Computed values

Crystal; Symmetry; Theory; Remark; Result
MnBr2; R-3m, no. 166; r²SCAN+U+rVV10; -; "cell volume V (hexagonal axes) 242.5 Å³; number of formula units Z 3"
MgAl2SiO6; Cmcm, no. 63; DFT-r2SCAN; -; "cell volume V (Z = 8) 755.2 Å³; volume per atom 9.440 Å³"
BeZn2S2Te; P3m1, no. 156; DFT-r2SCAN; -; "cell volume V (6 atoms) 124.1 Å³; volume per atom 20.68 Å³"
FeCoPd; Pmm2, no. 25; EAM (force field); -; cell volume V (Z = 2) 76.13 Å³
Ta3NbGa2B2; Cm; DFT-r2SCAN; -; "cell volume V 239.0 Å³; number of formula units Z 2"
La3MoN5; I4/mcm, no. 140; r²SCAN+rVV10; -; "cell volume V 558.4 Å³; number of formula units Z 4"
Cu3SiO4; P4/n; r²SCANh; -; "cell volume V 189.3 Å³; number of formula units Z 2"
AgO; P42/mmc, no. 131; DFT-r2SCAN; -; "cell volume V 58.06 Å³; number of atoms in the cell 4"
YHfN2; Fd-3m, no. 227; DFT-r2SCAN; -; cell volume V (Z = 16) 824.3 Å³
In3As2Sb; P3m1, no. 156; PET-OMAD-S (machine-learned potential); -; "cell volume V 181.9 Å³; number of formula units Z 1"
Rb2HfCl4Br2; I4/m, no. 87; DFT-PBEsol; -; "cell volume V 550.9 Å³; number of atoms in the cell 18"
Ag5F2; C2/m, no. 12; DFT-r2SCAN; -; "cell volume V (Z = 2) 219.0 Å³; volume per atom 15.64 Å³"
Na5GaS4; P-421c; DFT-r2SCAN; -; cell volume V (Z = 2) 491.2 Å³
BaMg2AgAl; I4mm; PET-OMat-S (machine-learned potential); -; "cell volume V 274.3 Å³; number of formula units Z 2; volume per atom 27.43 Å³"
Ga2AlPSb2; Imm2, no. 44; DFT-PBEsol; -; "cell volume V 308.3 Å³; number of atoms in the cell 12"
RbGaGeBrCl5; P1; DFT (LDA); -; "cell volume V 249.8 Å³; number of atoms in the cell 9"
CoIr; I41/amd, no. 141; DFT-r2SCAN; -; "cell volume V 101.0 Å³; number of formula units Z 4"
In4SbAs3Sn4S4; R3m, no. 160; SevenNet-l3i5 (machine-learned potential); -; cell volume V (hexagonal axes, Z = 3) 1402 Å³
SrOs2O6; P-31m; revTPSS; -; "cell volume V (Z = 1) 128.1 Å³; volume per atom 14.23 Å³"
TiCu2P; I41/amd, no. 141; DFT-r2SCAN; -; cell volume V (Z = 8) 406.7 Å³
K2EuTa2O7; I4/mmm; DFT-r2SCAN; -; cell volume V (24 atoms) 343.9 Å³
Cu3AgHg2Sn2Te8; C2, no. 5; DFT-PBEsol; -; "cell volume V (Z = 2) 968.0 Å³; volume per atom 30.25 Å³"
Ag3AuS2; Ibam, no. 72; DFT-PBEsol; doubtful: it relaxed to a cell whose proportions differ from the given one's by over 8%; "cell volume V (Z = 4) 441.4 Å³; volume per atom 18.39 Å³"
GaAl2N3; Immm; DFT-r2SCAN; -; "cell volume V 103.5 Å³; number of formula units Z 2"
V2GaN; P63/mmc; DFT-r2SCAN; -; "cell volume V (8 atoms) 94.32 Å³; volume per atom 11.79 Å³"
AuCN; R3m, no. 160; r²SCAN+rVV10; -; "cell volume V (hexagonal axes) 160.2 Å³; number of atoms in the cell 9; volume per atom 17.80 Å³"
Cs3P2Br9; P-3m1, no. 164; SevenNet-0 (machine-learned potential); -; "cell volume V 532.7 Å³; number of atoms in the cell 14"
CaInF6; Fm-3m, no. 225; DFT (LDA); -; "cell volume V 610.9 Å³; number of atoms in the cell 32"
InGaSe2; P3m1, no. 156; PET-OMAD-S+D3(BJ) (machine-learned potential); -; "cell volume V 402.3 Å³; number of atoms in the cell 16"
Ba2SrCaS4; Cmmm, no. 65; DFT-PBEsol; -; cell volume V (16 atoms) 455.2 Å³
MnTiN2; P4/mmm, no. 123; DFT-r2SCAN; -; cell volume V (4 atoms) 37.48 Å³
cotunnite-type CaH2; Pnma, no. 62; vdW-DF2; -; cell volume V (12 atoms) 146.5 Å³